With WC, we obtain for orthorhombic TaMoN2 (tantalum molybdenum nitride) in Imm2 (remark: doubtful: it includes the strain energy of another functional's geometry) a formation energy of -0.95 eV per atom.

With r2SCAN+rVV10, we obtain for trigonal Ni3Si2Te4 in P-3m1 (spin-restricted) a formation energy of -0.27 eV per atom.